r²SCAN+U run on Pb3Cu8ZnO8 [P2/c] finished: average volume per atom = 15 Å³ per atom
GFN1-xTB (tight binding) run on InAlP2 [P3m1], at p = 4 GPa finished: average volume per atom = 23 Å³ per atom
HISS run on MgRuGa [Pmmm] finished: average volume per atom = 18 Å³ per atom
PET-OMat-S (machine-learned potential) run on Mn2Pd3Ni [C2/m], -2.4% uniaxial deformation along [010] finished: average volume per atom = 14 Å³ per atom